{"formula": "Ta3 Tl1", "sg": "P4/mmm", "case": "external pressure of 3 GPa", "xc": "PET-OMat-S (machine-learned potential)", "lowest zone-centre optic mode frequency (negative when imaginary) [cm-1]": 110.4}
{"formula": "(110) Ge2 Tc4 Y1 surface", "sg": "P42/mnm", "xc": "BEEF-vdW, on RPBE's structures", "N adsorption energy (BEEF-vdW) [eV]": -0.61}
{"formula": "C15H9BrMnN3O3", "sg": "P-1", "xc": "r2SCAN+rVV10", "energy above the ground-state hull [meV per atom]": 251, "atomization energy per atom [eV atom⁻¹]": 5.37, "mass per unit volume [g/cm^3]": 1.90}
{"formula": "Bi2 Ca1 Mg2 N6 Zn1", "sg": "P1", "xc": "PET-OMAD-S (machine-learned potential)", "average volume per atom [Å^3/atom]": 15.1}
{"formula": "Mn1 O5 Ti2", "sg": "Cmcm", "xc": "r2SCAN+U", "hole effective mass along [010] [m₀]": 16}
{"formula": "Cs1 I5 Na4", "sg": "Immm", "xc": "r2SCAN meta-GGA", "lowest zone-centre optic mode frequency (negative when imaginary) [cm-1]": -25.15}
{"formula": "calcium zirconate", "sg": "Amm2", "case": "lattice fixed to that of PbZrO3", "xc": "M05-2X", "computed energy gap [eV]": 8.08}
{"formula": "Cl6 Pu1", "sg": "R-3", "xc": "r2SCAN+rVV10 shifted to the HSE06 gap", "computed optical absorption onset relative to Eg [eV]": 0.10, "lowest photon energy with direct absorption coefficient α_dir ≥ 10 μm⁻¹ [eV]": 2.20, "α_direct at λ = 589 nm [per μm]": 8.3, "η_max of an ideal 0.5 μm thick solar cell (direct transitions only) [%]": 25.1}
{"formula": "Ge2 Rh3 Y1", "sg": "P63/mmc", "xc": "r2SCAN meta-GGA", "Vzz at the Y nucleus [×10²¹ V/m²]": -3.19, "electric field gradient asymmetry η at the yttrium nucleus": 0.00, "Vzz at the Ge nucleus [×10²¹ V/m²]": 5.90, "electric field gradient asymmetry η at the germanium nucleus": 0.00, "magnitude of the Ge quadrupole coupling constant [MHz]": 28.0, "frequency of the uppermost Ge NQR line [MHz]": 4.66}
{"formula": "P1 Sb1 Se3", "sg": "Pnma", "xc": "HSE06 hybrid DFT", "computed direct gap Eg^dir [eV]": 0.97, "computed E_gap with SO coupling [eV]": 0.71, "computed direct band gap with SOC [eV]": 0.95}
{"formula": "I4/mmm Ba2ZrS4(001) on Fm-3m HoN(100)", "xc": "r2SCAN+rVV10", "interfacial work of separation [J/m^2]": 0.567, "shortest nearest-neighbor distance across the interface [angstrom]": 3.06, "interface dipole potential step ΔV [eV]": -0.242}
{"formula": "Co3 Ge5 Sc2", "sg": "C2/c", "xc": "r2SCAN meta-GGA", "E_f [eV atom⁻¹]": -0.43}
{"formula": "zirconium titanate", "sg": "P2/c", "xc": "r2SCAN meta-GGA", "effective electron mass at 29° to the a direction [m₀]": 1.5, "me* at 29° from the ab-plane normal [m₀]": 3.1, "conduction-band effective mass along b [m₀]": 4.8}
{"formula": "Cr1 Hg3 O6", "sg": "P3121", "xc": "r2SCAN meta-GGA", "mass per unit volume [g/cm^3]": 8.27, "ΔE vs. competing phases [meV per atom]": -35, "atomization energy per atom [eV atom⁻¹]": 3.18}
{"formula": "Ni2 Te1 Y6", "sg": "Immm", "xc": "r2SCAN meta-GGA", "unscreened Drude plasma energy [eV]": 1.58, "smallest principal value of unscreened ħω_p [eV]": 1.28, "ħω of the lowest plasmon [eV]": 13.76, "plasmonic figure of merit −ε′/ε″ at 633 nm": 0.03, "solar absorptance αs (opaque) [%]": 45, "visible light transmittance of a 10 nm film [%]": 32}
{"formula": "Au7 Rb3", "sg": "Cmmm", "case": "electrons as charge carriers", "xc": "r2SCAN + spin-orbit coupling", "remark": "The undoped crystal's own electrons and holes change the coefficient by 10 μV/K or more up to 10²¹ per cm³ at 300 K, up to 10²¹ at 600 K and up to 10²¹ at 900 K, and the second set's often at heavier doping and lower temperature too. Those values hang on the overlap, and on giving electrons and holes the same relaxation time. r2SCAN can close a real gap. HSE06 gives these bands no gap", "S at carrier concentration 1e+18 cm⁻³ and T = 600 K [uV/K]": -3, "S at carrier concentration 1e+19 cm⁻³ and T = 600 K [uV/K]": -3, "S at carrier concentration 1e+20 cm⁻³ and T = 600 K [uV/K]": -3, "S at carrier concentration 1e+21 cm⁻³ and T = 600 K [uV/K]": 0}